Simulation summary

Within r²SCAN+rVV10, NbS$_{3}$ (space group P2$_{1}$/m) is found to have a conventional cell volume of 302.2 Å³ and a number of formula units Z of 4. TiHf$_{4}$Sc (space group Amm2) was studied in hybrid DFT (HSE06), where its conventional cell volume (12 atoms) equals 264.2 Å³ and its volume per atom equals 22.02 Å³. stibnite Sb2S3 (space group Pnma) was studied in r²SCAN+rVV10, where its conventional cell volume equals 494.0 Å³ and its number of atoms in the cell equals 20. PbK$_{2}$F$_{2}$Cl$_{2}$ (space group I4/mmm) was studied in DFT (PBEsol), where its conventional cell volume equals 367.7 Å³ and its number of formula units Z equals 2. Within PET-OMAD-S (machine-learned potential), ScTaS$_{2}$ (space group P-6m2) is found to have a conventional cell volume of 77.17 Å³ and a number of formula units Z of 1. Within SevenNet-l3i5 (machine-learned potential), InZn$_{2}$La (space group Pmma) is found to have a conventional cell volume (Z = 2) of 180.4 Å³. Ni$_{5}$Ta (space group P-62m) was studied in DFT (r2SCAN), where its conventional cell volume (6 atoms) equals 68.91 Å³ and its volume per atom equals 11.49 Å³. Within DFT (r2SCAN), ZnZrHfN (space group Cmcm) is found to have a conventional cell volume (Z = 4) of 244.5 Å³ and a volume per atom of 15.28 Å³. Ni$_{4}$SiGeO$_{8}$ (space group F-43m) was studied in rigid-ion Morse (force field), where its conventional cell volume equals 549.7 Å³ and its number of formula units Z equals 4. CoSmGe (space group Pnma) was studied in MACE-MPA-0 (machine-learned potential), where its conventional cell volume (Z = 4) equals 218.2 Å³. In$_{2}$AsSb (space group Pmc2$_{1}$) was studied in DFT (r2SCAN), where its conventional cell volume equals 254.3 Å³ and its number of formula units Z equals 2. ZnPt$_{3}$Sr$_{2}$Ge$_{4}$ (space group P-4m2) was studied in SevenNet-l3i5 (machine-learned potential), where its conventional cell volume equals 203.6 Å³ and its number of formula units Z equals 1. tetragonal WSi$_{2}$ was studied in MACE-MPA-0 (a learned potential that was trained on PBE), at its own relaxed structure and not DFT's, where its conventional cell volume equals 81.06 Å³ and its number of formula units Z equals 2. Within PET-MAD-S 1.6 (machine-learned potential), NbTiCSi (space group R3m) is found to have a conventional cell volume (hexagonal axes, 12 atoms) of 161.5 Å³ and a volume per atom of 13.46 Å³. V$_{4}$Ba$_{3}$Tl$_{4}$O$_{15}$ (space group R-3m) was studied in r²SCAN+U, where its conventional cell volume (hexagonal axes, Z = 3) equals 1320 Å³ and its volume per atom equals 16.92 Å³. Within DFT (PBE), Al$_{7}$P$_{3}$Sb$_{3}$As (space group P1) is found to have a conventional cell volume (14 atoms) of 347.1 Å³.